| Compound | Symmetry | Case | Functional | Calculated bandgap of the photodiode absorber [eV] |
|---|---|---|---|---|
| TiSi39C40 | Pm, No. 6 | wavelength: 355, thickness: 2000, diameter: 80, bias: 5, gap: HSE06, bands: semilocal | HSE06, without spin-orbit coupling | 2.90 |